ThCr2Si2-type LaNi<sub>2</sub>As<sub>2</sub> | r2SCAN | mismatch between the filled Ni d states and copper's 0.99 eV